DFT results

| Compound | Space group | Case | Method | Result |
|---|---|---|---|---|
| platinum silicide PtSi2 | #64 | - | r2SCAN | states at the Fermi level per eV per atom of its element (Pt 5d) 0.15; states at the Fermi level per eV per atom of its element (Si 3p) 0.14 |
| intermetallic CaIrZnSn | #12 | - | r2SCAN | permittivity at 633 nm (ε1) -5.3; permittivity at 633 nm (ε2) 11 |
| niobium iridium boride NbIrB3 | #63 | - | PBEsol | formation energy -0.55 eV per atom |
| Al2GeS | #122 | - | HSE06 | calculated band gap 1.77 eV |
| CaLaMnSnO6 | #1 | - | r2SCAN+U | formation energy -2.76 eV per atom |
| intermetallic WRu7 | #187 | - | r2SCAN | plasma energy 6.0 eV; root mean square Fermi speed 0.47 ×10⁶ m/s; states of both spins at Fermi level 0.87 per eV per atom; electron phonon coupling lambda 0.53; transport electron phonon coupling 0.49; phonon energy below which half of the transport coupling lies 24 meV |
| intermetallic LaNiRu | #74 | (101) face | r2SCAN | surface energy 1.29 J/m² |
| Cs3W2Cl9 | P63/mmc | at 300 K | r2SCAN+U+rVV10 | lattice thermal conductivity within one 100 nm grain (a) 0.50 W/(m K); lattice thermal conductivity within one 100 nm grain (b) 0.50 W/(m K); lattice thermal conductivity within one 100 nm grain (c) 0.47 W/(m K) |
| titanium nickel antimonide Ti3Ni4Sb4 | #121 | - | r2SCAN shifted to the HSE06 gap | refractive index at long wavelengths 4.36; electronic permittivity 19.0; refractive index at 589 nm 5.02; birefringence at long wavelengths 0.031; birefringence at 589 nm 0.889; onset of direct absorption at 1 per μm 1.31 eV |
| scandium indium oxide ScInO2 | #194 | - | r2SCAN | formation energy -2.55 eV per atom |
| AuCrTe2 | R-3m | (10-10) surface, 5.7 Å film | PBEsol | surface energy 0.51 J/m² |
| LuOBr | #166 | - | r2SCAN+rVV10 | formation energy -3.19 eV per atom |